Compound  Space group  Theory  Result
SnSSe  P2/m  PBE+D3(BJ)  unit cell volume (6 atoms) 144.6 Å³
η-manganese(II) nitride  #139  DFT (r2SCAN)  unit cell volume 105.8 Å³; number of formula units Z 2
MnV(PO4)2  #11  r2SCAN+U  unit cell volume (24 atoms) 283.9 Å³
IrB2  Pmmn  DFT (PBEsol)  unit cell volume (6 atoms) 56.66 Å³; volume per atom 9.444 Å³
PbLu2O4  Cmcm  DFT (PBE)  unit cell volume 417.2 Å³; number of atoms in the cell 28; volume per atom 14.90 Å³
Zr2SnSe6  P-3m1  r2SCAN+D3(BJ)  unit cell volume 232.0 Å³; number of atoms in the cell 9
LiSbSi2O6  #9  DFT (r2SCAN)  unit cell volume (Z = 4) 603.6 Å³
Hg4S2SeTe  #156  PET-OMat-S (machine-learned potential)  unit cell volume 242.9 Å³; number of formula units Z 1
ZnMoSe4  P2/c  PET-OMAD-S (machine-learned potential)  unit cell volume 258.8 Å³; number of atoms in the cell 12
Bi4AsO4Br  #12  DFT (PBEsol)  unit cell volume (Z = 2) 391.1 Å³
Ge3Hf3N8  #6  DFT-LDA  unit cell volume (14 atoms) 194.3 Å³; volume per atom 13.88 Å³
BaSrAlTaO6  #216  hybrid DFT (HSE06)  unit cell volume (Z = 4) 488.0 Å³
Cu2HgSnSSe3  #38  vdW-DF2  unit cell volume (Z = 4) 880.4 Å³
Sc4AsTe2Se2  #12  hybrid DFT (HSE06)  unit cell volume (18 atoms) 438.9 Å³; volume per atom 24.38 Å³
BiAsO2S  #14  r2SCAN+D4  unit cell volume (20 atoms) 370.6 Å³
BaCaRh6Ge4  #191  hybrid DFT (HSE06)  unit cell volume 210.8 Å³; number of atoms in the cell 12; volume per atom 17.57 Å³